r²SCAN gives AcCoN3 (space group C2/m) a V_zz(Co) of 3.88 ×10²¹ V/m², an asymmetry parameter η of the Co EFG tensor of 0.17, an abs(C_Q) for Co of 39.4 MHz, a highest nuclear quadrupole resonance frequency of cobalt of 8.41 MHz, a V_zz(Ac) of -22.6 ×10²¹ V/m² and an asymmetry parameter η of the Ac EFG tensor of 0.31.
r2SCAN+rVV10 gives C24H24N2O2 (space group P-1) a V_zz(O) of -14.3 ×10²¹ V/m², an asymmetry parameter η of the O EFG tensor of 0.41, an abs(C_Q) for O of 8.86 MHz, a highest nuclear quadrupole resonance frequency of oxygen of 2.58 MHz, a V_zz(N) of -7.20 ×10²¹ V/m² and an asymmetry parameter η of the N EFG tensor of 0.28.
r²SCAN gives G-phase Ta6Ni16Si7 a V_zz(Ta) of 12.5 ×10²¹ V/m², an asymmetry parameter η of the Ta EFG tensor of 0.00, an abs(C_Q) for Ta of 957 MHz and a highest nuclear quadrupole resonance frequency of tantalum of 205 MHz.
r2SCAN+U gives AgMnVCl6 (space group P-31c) a V_zz(Ag) of -1.38 ×10²¹ V/m², an asymmetry parameter η of the Ag EFG tensor of 0.00, a V_zz(Mn) of 0.89 ×10²¹ V/m², an asymmetry parameter η of the Mn EFG tensor of 0.00, an abs(C_Q) for Mn of 7.09 MHz and a highest nuclear quadrupole resonance frequency of manganese of 2.13 MHz.
r²SCAN gives ZrTa2Mn9 (space group R-3m) a V_zz(Zr) of -2.70 ×10²¹ V/m², an asymmetry parameter η of the Zr EFG tensor of 0.15, an abs(C_Q) for Zr of 11.5 MHz, a highest nuclear quadrupole resonance frequency of zirconium of 3.44 MHz, a V_zz(Ta) of -3.20 ×10²¹ V/m² and an asymmetry parameter η of the Ta EFG tensor of 0.96.
r²SCAN predicts that ScMgZrRu (space group P4mm) has a V_zz(Sc) of 1.15 ×10²¹ V/m², an asymmetry parameter η of the Sc EFG tensor of 0.00, an abs(C_Q) for Sc of 6.12 MHz, a highest nuclear quadrupole resonance frequency of scandium of 1.31 MHz, a V_zz(Mg) of 0.45 ×10²¹ V/m² and an asymmetry parameter η of the Mg EFG tensor of 0.00.
r2SCAN+U gives Cs4Ag3NpBr12 (space group Im-3m) a V_zz(Np) of 0.00 ×10²¹ V/m².
r²SCAN gives Pd2RhSn (space group P4/mmm) a V_zz(Pd) of -4.73 ×10²¹ V/m², an asymmetry parameter η of the Pd EFG tensor of 0.31, an abs(C_Q) for Pd of 75.5 MHz, a highest nuclear quadrupole resonance frequency of palladium of 22.3 MHz, a V_zz(Rh) of -6.09 ×10²¹ V/m² and an asymmetry parameter η of the Rh EFG tensor of 0.00.
r2SCAN+U gives K3Ba2PuO6 (space group C2/m) a V_zz(Ba) of 18.2 ×10²¹ V/m², an asymmetry parameter η of the Ba EFG tensor of 0.12, an abs(C_Q) for Ba of 104 MHz and a highest nuclear quadrupole resonance frequency of barium of 52.0 MHz.
r2SCAN+U predicts that Cs2WF6 (space group P-3m1) has a V_zz(F) of 8.07 ×10²¹ V/m² and an asymmetry parameter η of the F EFG tensor of 0.34.
r²SCAN predicts that Sr2CaNpN4 (space group Fmm2) has a V_zz(Sr) of -4.99 ×10²¹ V/m², an asymmetry parameter η of the Sr EFG tensor of 0.00, an abs(C_Q) for Sr of 36.8 MHz, a highest nuclear quadrupole resonance frequency of strontium of 6.13 MHz, a V_zz(Ca) of 10.5 ×10²¹ V/m² and an asymmetry parameter η of the Ca EFG tensor of 0.01.
r²SCAN gives Nb3Fe8Rh (space group P3m1) a V_zz(Rh) of -0.17 ×10²¹ V/m² and an asymmetry parameter η of the Rh EFG tensor of 0.00.
r²SCAN gives Sc3PdSe (space group Cmcm) a V_zz(Se) of 1.52 ×10²¹ V/m² and an asymmetry parameter η of the Se EFG tensor of 0.28.
r2SCAN+rVV10 gives Sr2MnGaSe5 (space group Cmc21) a V_zz(Mn) of -1.41 ×10²¹ V/m², an asymmetry parameter η of the Mn EFG tensor of 0.64, an abs(C_Q) for Mn of 11.3 MHz, a highest nuclear quadrupole resonance frequency of manganese of 3.16 MHz, a V_zz(Ga) of -4.36 ×10²¹ V/m² and an asymmetry parameter η of the Ga EFG tensor of 0.39.
r²SCAN gives Li4CaB10O16(OH)4 (space group Pnc2) a V_zz(Ca) of -3.58 ×10²¹ V/m², an asymmetry parameter η of the Ca EFG tensor of 0.24, an abs(C_Q) for Ca of 3.53 MHz and a highest nuclear quadrupole resonance frequency of calcium of 0.752 MHz.
r²SCAN predicts that LaAg2In (space group P6_3/mmc) has a V_zz(In) of 11.5 ×10²¹ V/m², an asymmetry parameter η of the In EFG tensor of 0.00, an abs(C_Q) for In of 214 MHz and a highest nuclear quadrupole resonance frequency of indium of 35.6 MHz.
r2SCAN+U+rVV10 predicts that VF4 (vanadium tetrafluoride) (space group Cmmm) has a V_zz(V) of -3.84 ×10²¹ V/m², an asymmetry parameter η of the V EFG tensor of 0.87, an abs(C_Q) for V of 4.83 MHz and a highest nuclear quadrupole resonance frequency of vanadium of 0.950 MHz.
r2SCAN+U predicts that beta-chromium oxyhydroxide (space group Pmn2_1) has a V_zz(Cr) of -0.56 ×10²¹ V/m², an asymmetry parameter η of the Cr EFG tensor of 0.66, an abs(C_Q) for Cr of 2.03 MHz, a highest nuclear quadrupole resonance frequency of chromium of 1.09 MHz, a V_zz(H) of 1.81 ×10²¹ V/m² and an asymmetry parameter η of the H EFG tensor of 0.10.
r²SCAN predicts that HfZrIn (space group I4mm) has a V_zz(Hf) of 8.89 ×10²¹ V/m², an asymmetry parameter η of the Hf EFG tensor of 0.00, an abs(C_Q) for Hf of 724 MHz, a highest nuclear quadrupole resonance frequency of hafnium of 155 MHz, a V_zz(Zr) of 3.32 ×10²¹ V/m² and an asymmetry parameter η of the Zr EFG tensor of 0.00.
r²SCAN predicts that Ta2NbMn3 (space group P4/mmm) has a V_zz(Ta) of 0.26 ×10²¹ V/m², an asymmetry parameter η of the Ta EFG tensor of 0.00, an abs(C_Q) for Ta of 20.0 MHz, a highest nuclear quadrupole resonance frequency of tantalum of 4.30 MHz, a V_zz(Nb) of -0.25 ×10²¹ V/m² and an asymmetry parameter η of the Nb EFG tensor of 0.00.
r2SCAN+rVV10 gives Na2ZrTe2Se (space group C2/m) a V_zz(Se) of 1.88 ×10²¹ V/m² and an asymmetry parameter η of the Se EFG tensor of 0.90.
r²SCAN gives Pt7SnSi2 (space group I4/mmm) a V_zz(Sn) of 2.90 ×10²¹ V/m², an asymmetry parameter η of the Sn EFG tensor of 0.00 and an asymmetry parameter η of the Si EFG tensor of 0.00.
r2SCAN+rVV10 gives MgCdSn2P4 (space group I-4) a V_zz(P) of -7.55 ×10²¹ V/m² and an asymmetry parameter η of the P EFG tensor of 0.71.
r²SCAN predicts that Mg2ZnSnF8 (space group Cmmm) has a V_zz(Mg) of 1.26 ×10²¹ V/m², an asymmetry parameter η of the Mg EFG tensor of 0.53, an abs(C_Q) for Mg of 6.07 MHz, a highest nuclear quadrupole resonance frequency of magnesium of 1.73 MHz, a V_zz(Zn) of 2.28 ×10²¹ V/m² and an asymmetry parameter η of the Zn EFG tensor of 0.87.